First-principles data

Calculations on a random alloy of Zn0.625Cu0.375WO4 in P2/c with r²SCAN yield a mean abs. μ_spin in Cu spheres of 0.70 Bohr magnetons. Calculations on a random alloy of Mn0.75Cr0.25Au4 in I4/m with r²SCAN yield a mean abs. μ_spin in Cr spheres of 3.75 Bohr magnetons and a mean abs. μ_spin in Mn spheres of 4.29 Bohr magnetons. With r²SCAN, we obtain for a random alloy of Mn0.143Mg1.857Si in Fm-3m a mean abs. μ_spin in Mn spheres of 4.12 Bohr magnetons. Calculations on a random alloy of HfCo0.267Rh0.733 in Pm-3m with r²SCAN yield a mean abs. μ_spin in Rh spheres of 0.08 Bohr magnetons and a mean abs. μ_spin in Co spheres of 1.64 Bohr magnetons. Calculations on a random alloy of Ti0.375Al0.625N in P6_3mc with r²SCAN yield a mean abs. μ_spin in Ti spheres of 0.20 Bohr magnetons. Calculations on a random alloy of Gd1.5La0.5O3 in Ia-3 with r²SCAN yield a mean abs. μ_spin in Gd spheres of 6.85 Bohr magnetons. Calculations on a random alloy of Cu0.917Ni0.083Nb2O6 in Pbcn with r2SCAN+U yield a mean abs. μ_spin in Cu spheres of 0.70 Bohr magnetons and a mean abs. μ_spin in Ni spheres of 1.69 Bohr magnetons. With r2SCAN+rVV10, we obtain for a random alloy of Nb0.143Sn0.857Se2 in P-3m1 a mean abs. μ_spin in Nb spheres of 0.23 Bohr magnetons. With r²SCAN, we obtain for a random alloy of Mn0.75Co0.25Si in P2_13 a mean abs. μ_spin in Mn spheres of 2.04 Bohr magnetons, a mean abs. μ_spin in Co spheres of 0.52 Bohr magnetons and a mean abs. μ_spin in Si spheres of 0.09 Bohr magnetons.